DFT (r2SCAN) run on Ag₂O₃ (Fdd2) finished: Debye-averaged speed of sound = 2.57 km/s, highest acoustic velocity v_max over all propagation directions = 5.37 km/s, speed of the slowest acoustic mode in its slowest direction = 1.76 km/s, Zac (polycrystalline) = 32.0 MRayl, Cahill's glass limit of the phonon thermal conductivity at 300 K = 0.87 W/(m K)